DFT results

Crystal, Space group, Method, Formation energy [eV atom⁻¹]
BiCe2N2, No. 139, r²SCAN, -1.48
CuISb, No. 164, r2SCAN+D4, -0.09
Al8Ir3Ti, No. 65, GGA-PBEsol, -0.46
AgBaTe3Y, No. 63, HSEsol, -1.49
RbYH4, R-3m, r²SCAN, -0.44
F11Ni2Tl7, No. 139, r2SCAN+U, -2.02
BaNi3O4, No. 15, r2SCAN+U, -1.44
wurtzite SiGe, P63mc, GGA-PBE, 0.05